Computed values

| Crystal | Space group | Case | Theory | Result |
|---|---|---|---|---|
| Zr₂CoNi | Amm2 | -1% axial strain in the [001] direction | PBEsol+DMFT | Sommerfeld parameter γ 8.960 mJ/(mol K²) |
| Ca₂Zn₄InGe₃ | P4̄m2 | - | r2SCAN meta-GGA | energy above hull (E_hull) 19 meV atom⁻¹; E_coh per atom 2.78 eV per atom; DOS(EF) 0.20 per eV per atom; γ_bare 4.6 mJ/(mol K²); crystal density 5.64 g/cm3 |
| YSc₃(BO₃)₄ | P1̄ | - | r2SCAN meta-GGA | S_vib at 50 K 10 J/(mol K); S_vib at 100 K 56 J/(mol K); S_vib at 200 K 178 J/(mol K); S_vib at 298 K 288 J/(mol K); S_vib at 600 K 550 J/(mol K); S_vib at 1000 K 778 J/(mol K) |
| Ir₂ZnGa₂ | P4/mbm | - | r2SCAN meta-GGA | energy above hull (E_hull) 66 meV atom⁻¹; E_coh per atom 4.66 eV per atom; DOS(EF) 0.26 per eV per atom; γ_bare 3.05 mJ/(mol K²); crystal density 13.16 g/cm3; energy of formation including the spin-orbit interaction -0.357 eV per atom |